Formula	Symmetry	Functional	Result
double perovskite Sr2MnTeO6	P21/c	r²SCAN+U	unit-cell volume 260.8 Å³; number of atoms in the cell 20
TaSnS2Se2	C2/m	PBE+D3(BJ)	volume of the conventional unit cell 275.2 Å³; number of atoms in the cell 12
Ta2CTe2	R-3m	HSE06+D3(BJ)	unit cell volume (hexagonal axes, Z = 3) 278.2 Å³
ZnO	F-43m	r²SCAN+rVV10	cell volume 93.52 Å³; number of atoms in the cell 8